Simulation summary

We ran r2SCAN+U on SnMnGeO5 (C2/c, monoclinic) and found that its hole mass (along b) is 5.7 m_e, its hole mass (at 3° from the normal to the bc plane) is 12 m_e and its hole mass (at 3° from c) is 28 m_e.

When SrFe(SeO4)2 (P-1) is calculated with r2SCAN+U, the hole mass (along [110]) is 7.4 m_e.

When Ni5Te4O12Cl2 (C2/c, monoclinic) is calculated with r2SCAN+U+rVV10, the hole mass (along b) is 3.4 m_e and the hole mass (at 2° from the normal to the ab plane) is 24 m_e.

We ran r2SCAN+rVV10 on C25H20N2O8 (P1, triclinic) and found that its hole mass (along a) is 1.4 m_e and its hole mass (along b) is 6.2 m_e.

When Cr4Mn5O12 (P-1, triclinic) is calculated with r2SCAN+U, the hole mass (at 2° from a) is 1.6 m_e, the hole mass (at 17° from the normal to the ac plane) is 5.8 m_e and the hole mass (at 17° from [01−1]) is 34 m_e.

When K3UI2Br6 (C2/m) is calculated with r2SCAN+U, the hole mass (along b) is 7.5 m_e, the hole mass (at 24° from [10−1]) is 12 m_e and the hole mass (at 26° from [101]) is 18 m_e.

When PdSeBr2 (P-1, triclinic) is calculated with r2SCAN+rVV10, the hole mass (at 17° from [11−1]) is 0.53 m_e, the hole mass (at 13° from [011]) is 3.5 m_e and the hole mass (at 23° from [1−11]) is 5.7 m_e.

When hexagonal Gd2O2S (P-3m1) is calculated with r2SCAN, the hole mass (in the ab plane) is 0.92 m_e and the hole mass (along c) is 4.9 m_e.

When C8H14N4NiO8 (C2/c) is calculated with r2SCAN+rVV10, the hole mass (at 3° from the normal to the bc plane) is 7.2 m_e, the hole mass (at 3° from c) is 15 m_e and the hole mass (along b) is 28 m_e.

We ran r2SCAN+rVV10 on ThSe2Cl2 (C2/m, monoclinic) and found that its hole mass (at 2° from [101]) is 0.60 m_e and its hole mass (at 3° from [10−1]) is 1.7 m_e.

When CrAlGa2O6 (R3, rhombohedral) is calculated with r2SCAN+U, the hole mass (in the ab plane) is 7.2 m_e and the hole mass (along c) is 6.8 m_e.

When In2CdSe3S (P1, triclinic) is calculated with r2SCAN+rVV10, the hole mass (at 11° from c) is 0.54 m_e, the hole mass (at 4° from [1−10]) is 0.85 m_e and the hole mass (at 8° from [11−1]) is 2.0 m_e.